DFT results

DFT-HSE06 predicts that hexagonal AlCa6N5 in P6_3/mcm has a calculated least direct gap of 1.77 eV and a calculated band gap with spin-orbit coupling of 1.50 eV.
RPA@r²SCAN gives rhombohedral GaW2C in R-3m an energy of formation of 0.13 eV/atom.
DFT-r2SCAN predicts that monoclinic Al2GaAs3 in Cc has a Frohlich mass (hole) of 0.52 m_e and a Frohlich mass (electron) of 0.38 m_e.
DFT-r2SCAN gives orthorhombic Pt2Sb in Aea2 a colour CIELAB (L*) of 81, a colour CIELAB (a*) of 0.00, a colour CIELAB (b*) of 2 and a colour CIELAB (C*) of 2.
PET-OMat-S (machine-learned potential) gives monoclinic Ni4Fe3Hf2 in C2/m a bulk modulus of 150 GPa.
DFT-r2SCAN gives orthorhombic PbKPO4 in Pnma a field gradient Vzz (P) of -0.50 ×10²¹ V/m² and a field gradient's asymmetry (P) of 0.71.
DD-r²SCANH with spin-orbit coupling predicts that chalcopyrite GaCuTe2 has a calculated band gap of 1.08 eV. Measurements on it find a band gap of 1.23 eV (chalcopyrite).
DFT-HSE06 gives monoclinic C13H9N3O in Cc a calculated band gap of 2.33 eV.
DFT-HSE06 gives the H interstitial (H(i)) in orthorhombic BiMgBa2Sb in Cmc2_1 a transition level above valence band (+1/-1) of 0.46 eV and a transition level below conduction band (+1/-1) of 0.73 eV.
DFT-r2SCAN gives CePa4O10 in I4/mmm a largest spin moment within a sphere of 0.84 μB.
DFT-r2SCAN gives rhombohedral ordered BaPd3Ga0.5Al0.5 in R-3m a wavelength (dip in reflectance) of 610 nm and a reflectance (dip in reflectance) of 50 %.
DFT-r2SCAN gives Fe3Ni in Cmmm a magnetisation of 2.24 T and a spin polarisation at Fermi level of -63 %.
DFT-r2SCAN predicts that cubic Sn4Cu3O12 in Im-3 has a site moments (Cu) of 0.24 μB.
DFT-r2SCAN predicts that orthorhombic Al6Cu6Hf in Immm has a bulk modulus of 138 GPa.
DFT-HSE06 gives orthorhombic Bi2CaBa2 in Cmc2_1 a calculated band gap of 1.36 eV.
r²SCAN+rVV10 gives CdSiAs2 (110) with a Nb2Se3 (10-1) overlayer a shortest distance across of 2.59 Å and an interface dipole of 0.0802 eV.
DFT-r2SCAN predicts that Tb5YN4 in R-3m has an energy of formation of -1.53 eV/atom.
DFT-r2SCAN gives orthorhombic ZnIr6Rh5 in Immm an interband ε2 (3 eV) of 17 and an interband ε2 (5 eV) of 5.2.
r²SCAN+U+rVV10 predicts that trigonal VCrTlCl6 in P-31c has a mean electron mass of 4.70 m_e.
DFT-HSE06 predicts that orthorhombic Zn3Sr2O5 in Immm has an electronic permittivity of 3.94, a refractive index of 1.98, a birefringence of 0.080, a reflectance below the gap of 0.109 and an electronic polarisability of 15.3 Å³ per formula unit.
DFT-r2SCAN predicts that tetragonal VNbZr2Si2 in P-4m2 has a density of 6.14 g/cm³, an energy above competing phases of 6 meV/atom, a cohesive energy of 6.11 eV/atom and a states at Fermi level of 0.33 per eV per atom.
DFT-PBEsol gives monoclinic PbCO2Cl in C2/m a volume of 16.1 Å³/atom.
DFT-r2SCAN predicts that a-Fe68B14Ga12Zr6 (remark: a learned potential made the glass) has a harmonic heat capacity (500 K) of 0.446 J/(g K) and a harmonic heat capacity (600 K) of 0.452 J/(g K).
DFT-HSE06 predicts that rhombohedral Nb2PbO6 in R3m has a calculated least direct gap of 4.15 eV, a calculated band gap with spin-orbit coupling of 4.07 eV, a density of 6.49 g/cm³ and an energy above competing phases of -7 meV/atom. Experimentally, it has a density of 6.48 g/cm³ (changbaiite).